Computed values

formula & space group & theory & r2SCAN electron-phonon resistivity at 300 K in the lowest-resistivity direction [micro-ohm cm] & resistivity anisotropy ρ$_{max}$/ρ$_{min}$ (r2SCAN) & electrical resistivity due to phonon scattering at 77 K, calculated with Ziman's formula and the r2SCAN functional [micro-ohm cm] & r2SCAN phonon-limited TCR at 300 K [% per K] & Drude relaxation time at 300 K (r2SCAN) [fs] & r2SCAN plasma frequency [eV] \\
\hline
CaCu9Zn4 & I4/mcm & r2SCAN & 8.59 & 1.55 & 1.97 & 0.355 & 15.1 & 5.37 \\
Sc2RuZn3 & R-3m & r2SCAN & 21.54 & 1.62 & 4.02 & 0.359 & 9.4 & 4.59 \\
Li$_4$C$_4$Bi & R$\bar{3}$m & r2SCAN & 13.09 & 125.21 & 1.84 & 0.522 & 20.4 & 3.50 \\
hexagonal Co$_{3}$HoB$_{2}$ & P6/mmm & r2SCAN & 6.98 & 8.21 & 1.95 & 0.411 & 15.0 & 4.39 \\